Calculated properties

- BiPtSb(100) surface (P2_13): r2SCAN ΔE_H* (r2SCAN) -0.05 eV, ΔE_S* (r2SCAN) 0.07 eV, r²SCAN adsorption energy difference ΔE_H* − ΔE_S* -0.12 eV
- PdNi15Mn4(115) surface (P4/mmm): r2SCAN ΔE_H* (r2SCAN) -0.70 eV, ΔE_CO* (r2SCAN) -2.049 eV, atomic hydrogen adsorption energy minus CO adsorption energy from the r²SCAN meta-GGA 1.35 eV